We ran r²SCAN on tetragonal Ac3N5V (space group I4/mcm, tetragonal) and found that its formation energy is -1.36 eV/atom.
We ran r2SCAN+rVV10 on monoclinic CaO8Sn3Sr (space group Cm, monoclinic) and found that its formation energy is -2.39 eV/atom.
When vanadium on the hafnium site in monoclinic Ba2Hf3O8 (space group C2/m, monoclinic) (4h site at (0, 0.26, 0.5)) is calculated with r2SCAN with HSE06 band edges, the unpaired electrons (charge +1) is 0.00, the unpaired electrons (charge 0) is 1, the unpaired electrons (charge -1) is 2 and the unpaired electrons (charge -2) is 3.
We ran r²SCAN on RhAsTe (space group P213) and found that its highest phonon frequency is 264 cm-1, its highest longitudinal phonon frequency at gamma is 264 cm-1, its mean phonon frequency is 179 cm-1, its Debye temperature of the mean phonon frequency is 343 K, its widest phonon gap is 0 cm-1 and its zero point energy is 33.2 meV/atom.
When stannite Cu2HgGeTe4 (space group I-42m) is calculated with r²SCAN, the volume is 28.7 Å³/atom.
When Tb on Na's site in KNaS (space group Pnma) (in the growth that favours it most) is calculated with r2SCAN with HSE06 band edges (remark: further charges may be stable), the formation energy with Fermi level at valence band top (charge +2) is -3.84 eV and the formation energy with Fermi level at valence band top (charge +1) is -1.18 eV.
When TlYSiS4 (space group P21/m) is calculated with r2SCAN+rVV10, the mean Bader basin volume (Tl) is 30.1 Å³, the mean Bader basin volume (Y) is 14.7 Å³, the mean Bader basin volume (Si) is 5.3 Å³ and the mean Bader basin volume (S) is 29.5 Å³.
When α-elemental uranium is calculated with r²SCAN, the permittivity at 633 nm (ε1) is -6.9 and the permittivity at 633 nm (ε2) is 45.
When hexagonal Mo3RbTe3 (space group P63/m, hexagonal) is calculated with HSE, the calculated band gap with spin-orbit coupling is 0.00 eV.
When tetragonal CrGeO6Sb (space group P42nm, tetragonal) is calculated with HSE, the calculated least direct gap is 3.90 eV and the calculated band gap with spin-orbit coupling is 3.76 eV.
When a neutral vacant calcium site (Va_Ca) in monoclinic CaFeO5Sb (space group C2/c, monoclinic) (32-atom simulation cell, with respect to the elemental phases) is calculated with r2SCAN+rVV10 (remark: doubtful: it includes the strain energy of another functional's geometry), the formation energy is 9.41 eV.
We ran r2SCAN+rVV10 on BaTa3Se6 (space group P63/mcm) and found that its plasma frequency is 1.95 eV, its rms Fermi velocity is 3.08 ×10⁵ m/s, its resistivity times mean free path is 40.2 ×10⁻¹⁶ Ω m², its lowest plasma frequency is 1.19 eV, its highest plasma frequency is 2.24 eV and its resistivity times mean free path along best axis is 30.8 ×10⁻¹⁶ Ω m².
We ran r2SCAN with HSE06 band edges on an oxygen self-interstitial (O_i) in NASICON-type NaO12P3Sn2 (space group R-3c, rhombohedral) (remark: further charges may be stable) and found that its zero phonon line (hole capture at charge -2) is 3.43 eV.
We ran r²SCAN on tetragonal CeFeGe3 (space group I4mm, tetragonal) and found that its formation energy is -0.42 eV/atom.
We ran r²SCAN on a (110) slab of L12 AuCu3 (CuAu-terminated, with 2 Cu beneath and, on the other side, terminated by 2 Cu, with CuAu beneath) and found that its mean surface energy is 1.57 J/m² and its mean tensile surface stress averaged over directions is 1.5 N/m.
We ran HSE on tetragonal CdMgS2 (space group P-4m2, tetragonal) and found that its electronic permittivity is 4.39, its refractive index is 2.10, its birefringence is 0.007, its reflectance below the gap is 0.125 and its electronic polarisability is 12.1 Å³ per formula unit.
When monoclinic Al3GaN4 (space group Cm, monoclinic) is calculated with r²SCAN, the electron density of states mass is 0.29 m_e, the effective density of conduction states at 300 K is 3.8e+18 per cm³, the distance to the next conduction band is 1.32 eV, the hole mass is 1.3 m_e, the hole density of states mass is 2.0 m_e and the effective density of valence states at 300 K is 6.8e+19 per cm³.
We ran HSE06 with r2SCAN's spin-orbit shift on a vertical PdS2/ZrSSe heterostructure of monolayers and found that its calculated lower sheet's gap is 1.38 eV and its calculated upper sheet's gap is 2.21 eV.
When tetragonal BaLa2Mg3 (space group P4/mmm, tetragonal) (-3% [110] uniaxial strain) is calculated with PET-OMAD-S (machine-learned potential) (remark: without LO-TO splitting), the highest zone-center phonon is 196 cm-1.
When the (01-1) surface of Ca2Fe3IrSi4 (space group P1) is calculated with r²SCAN, the surface energy is 1.49 J/m2.
When spinel magnesium thioindate is calculated with r2SCAN with HSE06 band edges, the p type limit above valence band is 1.32 eV and the n type limit below conduction band is 0.26 eV.
We ran HSE on Ta2TiN3 (space group P-62c) (remark: doubtful: it includes the strain energy of another functional's geometry) and found that its formation energy is -1.42 eV/atom.
When cubic Ba2CaO6Pd (space group Fm-3m, cubic) is calculated with r²SCAN, the permittivity at 633 nm (ε1) is 2.6 and the permittivity at 633 nm (ε2) is 0.04.
We ran r²SCAN on hexagonal HfN (hafnium(III) nitride) (space group P-6m2, hexagonal) and found that its largest atomic moment is 0.09 μB, its magnetisation is 0.00 T, its size of the spin polarisation at Fermi level is 0.00 % and its lead of parallel spins over the best other order is -17 meV per magnetic atom.